DFT results

Formula & Space group & Method & Result \\
\hline
InAl$_3$As$_4$ & Amm2 & GFN1-xTB (tight binding) & volume of the unit cell 352.8 Å³; number of formula units Z 2 \\
PbCd$_3$SeTe$_3$ & Pmm2 & PBEsol & cell volume V 283.1 Å³; number of formula units Z 1 \\